DFT results

Crystal	Space group	Functional	Unit-cell volume (8 atoms) [Å³]
V6RhGa	Pm-3	PET-OMat-S (machine-learned potential)	109.2